## VAlBi [P3112]
PBE results
cell volume V (Z = 3): 169.3 Å³

## tetragonal Ti3Au2Pb [P4/mmm, no. 123]
r2SCAN results
cell volume V (6 atoms): 111.9 Å³

## TbTaO4 [P2/c]
HSE06 results
cell volume V (12 atoms): 148.4 Å³
volume per atom: 12.37 Å³

## tetragonal K2SCl4 [I4/mmm, no. 139]
HSE06 results
cell volume V (Z = 2): 427.0 Å³

## cubic Pb2ZrRuO6 [Fm-3m, no. 225]
RPBE results
cell volume V: 553.7 Å³
number of atoms in the cell: 40

## triclinic Na2CaFe2O5 [P-1, no. 2]
r2SCAN+U results
cell volume V: 223.6 Å³
number of formula units Z: 2

## tetragonal Hf4RhCd [P4/mmm, no. 123]
HSE06 results
cell volume V: 122.2 Å³
number of formula units Z: 1
volume per atom: 20.37 Å³

## α′-gallium(III) sulfide [Cc, no. 9]
r2SCAN+rVV10 results
cell volume V (Z = 4): 428.6 Å³
volume per atom: 21.43 Å³